Computed values

Calculations on ScPSe2S2 [P-1] with r2SCAN+rVV10 yield an average self-force constant of Sc of 125 N/m, an average self-force constant of P of 326 N/m, an average self-force constant of Se of 131 N/m and an average self-force constant of S of 152 N/m.